First-principles data

Compound & Symmetry & Theory & Conventional cell volume (16 atoms) [Å³] \\
\hline
CaLaCuGa & F-43m & r2SCAN & 392.7 \\